Crystal & Symmetry & Method & Result \\
\hline
RbYAuTe3 & Cmcm & r²SCAN+rVV10 & mean Bader basin volume (Rb) 28.4 Å³; mean Bader basin volume (Y) 15.8 Å³; mean Bader basin volume (Au) 26.2 Å³; mean Bader basin volume (Te) 42.5 Å³ \\
YAgP2 & P4/nmm & r2SCAN & mean Bader basin volume (Y) 14.5 Å³; mean Bader basin volume (Ag) 16.5 Å³; mean Bader basin volume (P) 22.1 Å³ \\
Sc$_6$SiS$_4$ & Cmcm, no. 63 & r2SCAN & mean Bader basin volume (Sc) 12.2 Å³; mean Bader basin volume (Si) 33.7 Å³; mean Bader basin volume (S) 24.6 Å³ \\
CuGeSiP$_3$ & Cm, no. 8 & r2SCAN & mean Bader basin volume (Cu) 14.0 Å³; mean Bader basin volume (Ge) 16.4 Å³; mean Bader basin volume (Si) 9.3 Å³; mean Bader basin volume (P) 23.7 Å³ \\
ULa$_2$N$_4$ & Pbam, no. 55 & r2SCAN & mean Bader basin volume (La) 19.3 Å³; mean Bader basin volume (U) 15.5 Å³; mean Bader basin volume (N) 14.8 Å³ \\
PtPd$_2$Ti & Amm2, no. 38 & r2SCAN & mean Bader basin volume (Ti) 9.3 Å³; mean Bader basin volume (Pd) 15.9 Å³; mean Bader basin volume (Pt) 18.3 Å³ \\
PtNi$_2$Sc$_6$ & Immm, no. 71 & r2SCAN & mean Bader basin volume (Sc) 14.4 Å³; mean Bader basin volume (Ni) 23.8 Å³; mean Bader basin volume (Pt) 37.4 Å³ \\
ZnRuZrSc & F$\bar{4}$3m, no. 216 & r2SCAN & mean Bader basin volume (Sc) 10.7 Å³; mean Bader basin volume (Zr) 14.8 Å³; mean Bader basin volume (Ru) 26.3 Å³; mean Bader basin volume (Zn) 18.6 Å³ \\
RhPt2Ge3 & R-3c & r2SCAN & mean Bader basin volume (Rh) 17.3 Å³; mean Bader basin volume (Pt) 19.8 Å³; mean Bader basin volume (Ge) 14.4 Å³ \\
ZrY$_6$S$_8$ & Fm$\bar{3}$m, no. 225 & r2SCAN & mean Bader basin volume (Y) 14.9 Å³; mean Bader basin volume (Zr) 14.9 Å³; mean Bader basin volume (S) 28.0 Å³ \\
AlYBaTe$_4$ & P2$_1$/m, no. 11 & r²SCAN+rVV10 & mean Bader basin volume (Ba) 29.2 Å³; mean Bader basin volume (Y) 17.5 Å³; mean Bader basin volume (Al) 7.3 Å³; mean Bader basin volume (Te) 46.4 Å³ \\
Ir$_2$Sr$_3$Ge$_4$ & C2/m, no. 12 & r2SCAN & mean Bader basin volume (Sr) 19.5 Å³; mean Bader basin volume (Ir) 30.9 Å³; mean Bader basin volume (Ge) 25.0 Å³ \\